{"compound": "hexagonal gadolinium indate (GdInO3)", "method": "r2SCAN", "Cv(50 K) [J/(mol K)]": 18.5, "Cv(100 K) [J/(mol K)]": 46.0, "Cv(200 K) [J/(mol K)]": 83.5, "Cv(298 K) [J/(mol K)]": 101.5, "Cv(600 K) [J/(mol K)]": 118.0, "Cv(1000 K) [J/(mol K)]": 122.0}
{"compound": "cubic MnNi3S4", "space_group": "#215", "method": "r2SCAN", "Cv(50 K) [J/(mol K)]": 35.2, "Cv(100 K) [J/(mol K)]": 87.2, "Cv(200 K) [J/(mol K)]": 152.0, "Cv(298 K) [J/(mol K)]": 175.2, "Cv(600 K) [J/(mol K)]": 192.8, "Cv(1000 K) [J/(mol K)]": 196.8}
{"compound": "monoclinic SnSr5Te6", "space_group": "#12", "method": "r²SCAN+rVV10", "Cv(50 K) [J/(mol K)]": 170, "Cv(100 K) [J/(mol K)]": 254, "Cv(200 K) [J/(mol K)]": 287, "Cv(298 K) [J/(mol K)]": 294, "Cv(600 K) [J/(mol K)]": 298, "Cv(1000 K) [J/(mol K)]": 299}
{"compound": "orthorhombic NiLaSrO4", "space_group": "#63", "method": "r²SCAN+U", "Cv(50 K) [J/(mol K)]": 25.2, "Cv(100 K) [J/(mol K)]": 71.4, "Cv(200 K) [J/(mol K)]": 126.0, "Cv(298 K) [J/(mol K)]": 148.4, "Cv(600 K) [J/(mol K)]": 167.3, "Cv(1000 K) [J/(mol K)]": 171.5}
{"compound": "monoclinic V2O11Se2", "space_group": "#15", "method": "r2SCAN", "Cv(50 K) [J/(mol K)]": 42, "Cv(100 K) [J/(mol K)]": 111, "Cv(200 K) [J/(mol K)]": 208, "Cv(298 K) [J/(mol K)]": 264, "Cv(600 K) [J/(mol K)]": 334, "Cv(1000 K) [J/(mol K)]": 358}
{"compound": "trigonal IrRb2F6", "space_group": "#164", "method": "r2SCAN", "Cv(50 K) [J/(mol K)]": 71.1, "Cv(100 K) [J/(mol K)]": 125.1, "Cv(200 K) [J/(mol K)]": 175.5, "Cv(298 K) [J/(mol K)]": 197.1, "Cv(600 K) [J/(mol K)]": 216.9, "Cv(1000 K) [J/(mol K)]": 221.4}
{"compound": "orthorhombic InCoSr2O5", "space_group": "#36", "method": "r²SCAN+U", "Cv(50 K) [J/(mol K)]": 34.2, "Cv(100 K) [J/(mol K)]": 88.2, "Cv(200 K) [J/(mol K)]": 157.5, "Cv(298 K) [J/(mol K)]": 187.2, "Cv(600 K) [J/(mol K)]": 214.2, "Cv(1000 K) [J/(mol K)]": 220.5}
{"compound": "WMo3S8", "space_group": "P-6m2", "method": "r²SCAN+rVV10", "Cv(50 K) [J/(mol K)]": 30, "Cv(100 K) [J/(mol K)]": 98, "Cv(200 K) [J/(mol K)]": 206, "Cv(298 K) [J/(mol K)]": 250, "Cv(600 K) [J/(mol K)]": 286, "Cv(1000 K) [J/(mol K)]": 294}
{"compound": "α-MoSi2", "space_group": "I4/mmm", "method": "r2SCAN", "Cv(50 K) [J/(mol K)]": 3.3, "Cv(100 K) [J/(mol K)]": 22.8, "Cv(200 K) [J/(mol K)]": 51.9, "Cv(298 K) [J/(mol K)]": 63.0, "Cv(600 K) [J/(mol K)]": 71.7, "Cv(1000 K) [J/(mol K)]": 73.8, "experiment": "heat capacity = 64.9 J/(mol K) (tetragonal, 298.15 K)"}
{"compound": "EuCuSeF", "space_group": "P4/nmm", "method": "r2SCAN", "Cv(50 K) [J/(mol K)]": 39.6, "Cv(100 K) [J/(mol K)]": 69.6, "Cv(200 K) [J/(mol K)]": 89.6, "Cv(298 K) [J/(mol K)]": 94.8, "Cv(600 K) [J/(mol K)]": 98.4, "Cv(1000 K) [J/(mol K)]": 99.2}
{"compound": "Cr3Si", "space_group": "Pm-3n", "method": "r2SCAN", "Cv(50 K) [J/(mol K)]": 4.8, "Cv(100 K) [J/(mol K)]": 31.6, "Cv(200 K) [J/(mol K)]": 70.4, "Cv(298 K) [J/(mol K)]": 84.8, "Cv(600 K) [J/(mol K)]": 95.6, "Cv(1000 K) [J/(mol K)]": 98.4, "experiment": "heat capacity = 90.16 J/(mol K) (298.15 K)"}
{"compound": "orthorhombic rubidium tetrafluoroborate (RbBF4)", "space_group": "#62", "method": "r2SCAN", "Cv(50 K) [J/(mol K)]": 46.8, "Cv(100 K) [J/(mol K)]": 69.0, "Cv(200 K) [J/(mol K)]": 92.4, "Cv(298 K) [J/(mol K)]": 108.6, "Cv(600 K) [J/(mol K)]": 133.2, "Cv(1000 K) [J/(mol K)]": 142.8}
{"compound": "triclinic Ba3Nb2O18P4", "space_group": "#2", "method": "r2SCAN", "Cv(50 K) [J/(mol K)]": 108, "Cv(100 K) [J/(mol K)]": 227, "Cv(200 K) [J/(mol K)]": 373, "Cv(298 K) [J/(mol K)]": 462, "Cv(600 K) [J/(mol K)]": 591, "Cv(1000 K) [J/(mol K)]": 640}
{"compound": "orthorhombic Pb2OClF", "space_group": "#67", "method": "r2SCAN", "Cv(50 K) [J/(mol K)]": 49.5, "Cv(100 K) [J/(mol K)]": 82.0, "Cv(200 K) [J/(mol K)]": 107.0, "Cv(298 K) [J/(mol K)]": 115.5, "Cv(600 K) [J/(mol K)]": 122.5, "Cv(1000 K) [J/(mol K)]": 124.0}
{"compound": "trigonal MgAs2O6", "space_group": "#162", "method": "r2SCAN", "Cv(50 K) [J/(mol K)]": 9.9, "Cv(100 K) [J/(mol K)]": 41.4, "Cv(200 K) [J/(mol K)]": 106.2, "Cv(298 K) [J/(mol K)]": 150.3, "Cv(600 K) [J/(mol K)]": 200.7, "Cv(1000 K) [J/(mol K)]": 215.1}
{"compound": "SrAl2O4", "space_group": "P21", "method": "r2SCAN", "Cv(50 K) [J/(mol K)]": 20.3, "Cv(100 K) [J/(mol K)]": 50.4, "Cv(200 K) [J/(mol K)]": 93.8, "Cv(298 K) [J/(mol K)]": 121.8, "Cv(600 K) [J/(mol K)]": 156.1, "Cv(1000 K) [J/(mol K)]": 167.3, "experiment": "heat capacity = 119.03 J/(mol K) (298 K)"}
{"compound": "Ba2SnTe3", "space_group": "P-3m1", "method": "r²SCAN+rVV10", "Cv(50 K) [J/(mol K)]": 99.6, "Cv(100 K) [J/(mol K)]": 133.8, "Cv(200 K) [J/(mol K)]": 145.2, "Cv(298 K) [J/(mol K)]": 147.6, "Cv(600 K) [J/(mol K)]": 149.4, "Cv(1000 K) [J/(mol K)]": 149.4}
{"compound": "orthorhombic antiperovskite Ca3GeO", "space_group": "#62", "method": "r2SCAN", "Cv(50 K) [J/(mol K)]": 29.5, "Cv(100 K) [J/(mol K)]": 68.0, "Cv(200 K) [J/(mol K)]": 102.0, "Cv(298 K) [J/(mol K)]": 113.5, "Cv(600 K) [J/(mol K)]": 121.5, "Cv(1000 K) [J/(mol K)]": 123.5}
{"compound": "monoclinic GaInAg2Te2Se2", "space_group": "#5", "method": "r²SCAN+rVV10", "Cv(50 K) [J/(mol K)]": 94.4, "Cv(100 K) [J/(mol K)]": 152.0, "Cv(200 K) [J/(mol K)]": 184.8, "Cv(298 K) [J/(mol K)]": 192.8, "Cv(600 K) [J/(mol K)]": 197.6, "Cv(1000 K) [J/(mol K)]": 199.2}
{"compound": "orthorhombic SnGeO4", "space_group": "#65", "method": "r2SCAN", "Cv(50 K) [J/(mol K)]": 9.6, "Cv(100 K) [J/(mol K)]": 36.0, "Cv(200 K) [J/(mol K)]": 80.4, "Cv(298 K) [J/(mol K)]": 106.8, "Cv(600 K) [J/(mol K)]": 135.6, "Cv(1000 K) [J/(mol K)]": 144.6}
{"compound": "monoclinic WPO4F", "space_group": "#15", "method": "r²SCAN+U", "Cv(50 K) [J/(mol K)]": 21.0, "Cv(100 K) [J/(mol K)]": 50.4, "Cv(200 K) [J/(mol K)]": 92.4, "Cv(298 K) [J/(mol K)]": 117.6, "Cv(600 K) [J/(mol K)]": 152.6, "Cv(1000 K) [J/(mol K)]": 165.9}
{"compound": "Li2PtF6", "space_group": "P42/mnm", "method": "r2SCAN", "Cv(50 K) [J/(mol K)]": 28.8, "Cv(100 K) [J/(mol K)]": 76.5, "Cv(200 K) [J/(mol K)]": 146.7, "Cv(298 K) [J/(mol K)]": 180.0, "Cv(600 K) [J/(mol K)]": 211.5, "Cv(1000 K) [J/(mol K)]": 219.6}
{"compound": "tetragonal MoTaMnO6", "space_group": "#102", "method": "r²SCAN+U", "Cv(50 K) [J/(mol K)]": 24.3, "Cv(100 K) [J/(mol K)]": 68.4, "Cv(200 K) [J/(mol K)]": 136.8, "Cv(298 K) [J/(mol K)]": 171.9, "Cv(600 K) [J/(mol K)]": 207.9, "Cv(1000 K) [J/(mol K)]": 217.8}
{"compound": "pilsenite (Bi4Te3)", "space_group": "#166", "method": "r²SCAN+rVV10", "Cv(50 K) [J/(mol K)]": 114.8, "Cv(100 K) [J/(mol K)]": 155.4, "Cv(200 K) [J/(mol K)]": 169.4, "Cv(298 K) [J/(mol K)]": 172.2, "Cv(600 K) [J/(mol K)]": 174.3, "Cv(1000 K) [J/(mol K)]": 174.3}
{"compound": "half-Heusler BiRhHf", "method": "r2SCAN", "Cv(50 K) [J/(mol K)]": 28.2, "Cv(100 K) [J/(mol K)]": 54.9, "Cv(200 K) [J/(mol K)]": 69.0, "Cv(298 K) [J/(mol K)]": 72.0, "Cv(600 K) [J/(mol K)]": 74.1, "Cv(1000 K) [J/(mol K)]": 74.7}
{"compound": "cubic Al2PdLi", "space_group": "#225", "method": "r2SCAN", "Cv(50 K) [J/(mol K)]": 14.4, "Cv(100 K) [J/(mol K)]": 42.0, "Cv(200 K) [J/(mol K)]": 74.0, "Cv(298 K) [J/(mol K)]": 86.0, "Cv(600 K) [J/(mol K)]": 96.0, "Cv(1000 K) [J/(mol K)]": 98.4}
{"compound": "ZrGeO4", "space_group": "I41/a", "method": "r2SCAN", "Cv(50 K) [J/(mol K)]": 9.0, "Cv(100 K) [J/(mol K)]": 36.0, "Cv(200 K) [J/(mol K)]": 80.4, "Cv(298 K) [J/(mol K)]": 106.8, "Cv(600 K) [J/(mol K)]": 135.6, "Cv(1000 K) [J/(mol K)]": 144.0}
{"compound": "rhombohedral RhCaBa3O6", "space_group": "#167", "method": "r2SCAN", "Cv(50 K) [J/(mol K)]": 51, "Cv(100 K) [J/(mol K)]": 118, "Cv(200 K) [J/(mol K)]": 199, "Cv(298 K) [J/(mol K)]": 234, "Cv(600 K) [J/(mol K)]": 263, "Cv(1000 K) [J/(mol K)]": 271}
{"compound": "BiScO3", "space_group": "P21/c", "method": "r2SCAN", "Cv(50 K) [J/(mol K)]": 20.5, "Cv(100 K) [J/(mol K)]": 45.0, "Cv(200 K) [J/(mol K)]": 83.0, "Cv(298 K) [J/(mol K)]": 101.0, "Cv(600 K) [J/(mol K)]": 118.0, "Cv(1000 K) [J/(mol K)]": 122.0}
{"compound": "orthorhombic magnesium telluromolybdate (MgMoTeO6)", "space_group": "#18", "method": "r²SCAN+rVV10", "Cv(50 K) [J/(mol K)]": 28.8, "Cv(100 K) [J/(mol K)]": 73.8, "Cv(200 K) [J/(mol K)]": 135.0, "Cv(298 K) [J/(mol K)]": 167.4, "Cv(600 K) [J/(mol K)]": 205.2, "Cv(1000 K) [J/(mol K)]": 216.9}
{"compound": "delafossite CuYO2", "space_group": "#166", "method": "r2SCAN", "Cv(50 K) [J/(mol K)]": 19.6, "Cv(100 K) [J/(mol K)]": 40.4, "Cv(200 K) [J/(mol K)]": 67.6, "Cv(298 K) [J/(mol K)]": 80.8, "Cv(600 K) [J/(mol K)]": 94.0, "Cv(1000 K) [J/(mol K)]": 97.6}
{"compound": "TaRh2", "space_group": "Pnma", "method": "r2SCAN", "Cv(50 K) [J/(mol K)]": 24.0, "Cv(100 K) [J/(mol K)]": 52.2, "Cv(200 K) [J/(mol K)]": 67.8, "Cv(298 K) [J/(mol K)]": 71.7, "Cv(600 K) [J/(mol K)]": 74.1, "Cv(1000 K) [J/(mol K)]": 74.4}